Computed values

Formula  Symmetry  Case  Functional  Remark  Result  expt.
SmSbTe  P4/nmm  -  DFT-r2SCAN  4f moments left out  net magnetic moment μ 0.00 μB/atom  -
CuCrHfS4  Imma  -  DFT-r2SCAN  -  net magnetic moment μ 0.00 μB/atom  -
ordered ZnS0.5Se0.5  P3m1  -  HSE06@PBE  -  calculated bandgap 2.40 eV  -
Pd2OCl2 (palladium(II) oxychloride)  I41/amd  (110) slab, a different cut  DFT-r2SCAN  may be polar  E_surf 0.96 J/m^2  -
Tl6Se2IBr  Pmn21  (001) slab  r2SCAN+rVV10  -  surface ionization energy (IE) calculated with a semilocal XC functional 4.30 eV; semilocal electron affinity χ = E_vac − E_C 3.29 eV  -
IrCuAl3  P3m1  -  DFT-PBEsol  -  calculated bandgap 0.00 eV  -
Rb2KFeF6  Fm-3m  -  PBE0  -  calculated bandgap 6.23 eV  -
TaNb2S6  P-31m  -  r2SCAN+rVV10  -  mass density 5.30 g/cm^3; decomposition energy ΔE_d (compound minus competing phases) 32 meV atom⁻¹; cohesive energy E_c 5.67 eV atom⁻¹; Fermi-level density of states 0.61 per eV per atom  -
SrHfS3  Pnma  -  r2SCAN+rVV10  -  effective hole mass m_h* along the direction of largest mass 1.65 m0; splitting between the top two valence bands at the VBM 0.23 eV; closest approach in energy of the next band to the lowest conduction band in the vicinity of the CBM 0.13 eV; smallest separation ΔE_min to the next band for near-edge hole states 0.06 eV; energy of the lowest opposite-spin conduction state above the conduction band minimum 0.00 eV; abs(E_v↑ − E_v↓) 0.00 eV  -
Fe2GeSe5  C2  -  BEEF-vdW  -  net magnetic moment μ 0.00 μB/atom  -
YAl2  Fd-3m  -  DFT-PBEsol  -  electron-phonon coupling strength λ 0.404; 300 K electron mean free path 6.224 nm  -
HfGeSn2O8  I-4m2  -  DFT (LDA)  doubtful  direction-averaged hole mass m_h (harmonic mean) 2.100 m0  -
LiYSe2  P63mc  -  DFT-PBE  -  calculated min. direct gap 2.39 eV  -
cristobalite-like boron phosphate  -  under 3 GPa  PBE0@PBE  -  calculated bandgap 10.40 eV  -
Ru4Ti3Al  Im-3m  -  DFT-PBEsol  -  DOS within ~0.4 eV of E_F 0.366 states/eV per atom; enthalpy of mixing ΔH_mix from the Pm-3m end members RuAl and RuTi -48.67 meV atom⁻¹  -
LiHSO4 (lithium hydrogen sulfate)  P1  -  DD-RSH-CAM  -  calculated E_g^dir − E_g (DD-RSH-CAM) 0.14 eV  -
Ba2ZrTiO6  Amm2  -  DFT-r2SCAN  -  mass density 6.01 g/cm^3; decomposition energy ΔE_d (compound minus competing phases) 4 meV atom⁻¹; cohesive energy E_c 6.65 eV atom⁻¹  -
SiO2: α-quartz with 1 F, 2 Ge and 2 O added, and 2 Si removed, in charge state −1, structure 1c4a4f  -  -  DFT-r2SCAN  -  ΔE vs. initial structure -3.11 eV  -
ZnTe (zinc telluride)  F-43m  biaxial ε_∥ = -0.5%, (110) plane  PBEsol+D3(BJ)  -  electron effective mass m* 0.09 m0  unstrained ZnTe (F-43m): electron mass 0.116 m_e (magneto-optical)
HfFeP  Pnma  without spin polarization  DFT-r2SCAN  -  mass density 10.95 g/cm^3; cohesive energy E_c 5.73 eV atom⁻¹; Fermi-level density of states 0.72 per eV per atom  -
SnPbSe2  P4/mmm  -  PET-OMAD-S (machine-learned potential)  doubtful: the cell and its end members may not have kept one structure  enthalpy of mixing ΔH_mix from the Fm-3m end members PbSe and SnSe 4.163 meV atom⁻¹  -
Sr2SnZrS2O4  I4/m  -  DFT (LDA)  -  enthalpy of formation -2.50 eV atom⁻¹  -
B2AlN3  I-4m2  -  PBEsol+D3  -  calculated direct gap E_g,dir 3.465 eV  -
Ce2W9O27  Cmmm  -  DFT-r2SCAN  the magnetic order is undecided  largest site-resolved magnetic moment 0.89 Bohr magnetons; μ_0M_s 0.04 T; absolute spin polarisation at the Fermi level 0.0 %; energetic preference for ferromagnetism over the lowest-lying alternative ordering 2 meV per magnetic atom  -